First-principles data

## Ag2HfIn [#225]
r2SCAN results
volume of the unit cell: 303.8 Å³
number of atoms in the cell: 16
volume per atom: 18.99 Å³

## Ti4Fe4Rh3Sn4 [#215]
r2SCAN results
unit cell volume: 236.7 Å³
number of formula units Z: 1

## WCu5 [#182]
WC results
cell volume (12 atoms): 147.7 Å³
volume per atom: 12.31 Å³

## Al5As2Sb3 [#119]
SevenNet-l3i5 (machine-learned potential) results
unit-cell volume: 556.4 Å³
number of atoms in the cell: 20

## TlGeI2Br [#8]
r2SCAN+rVV10 results
unit cell volume: 384.8 Å³
number of atoms in the cell: 10

## Sc2GeTe [#194]
r2SCAN+SOC results
unit cell volume (Z = 2): 187.2 Å³

## ScInGeAl [#2]
PBEsol results
volume of the conventional unit cell: 75.40 Å³
number of formula units Z: 1

## zinc tin nitride [#115]
PBE results
unit-cell volume: 55.66 Å³
number of formula units Z: 1